| formula | case | functional | remark | upper limit of the stable charge-state range [e] |
|---|---|---|---|---|
| monoclinic zirconium(IV) oxide | complex formed by an Al-on-Zr substitution and a Ga-on-Zr substitution | HSE06 | the host may rearrange around Al_Zr–Ga_Zr(+2); shallow levels aren't counted | 2 |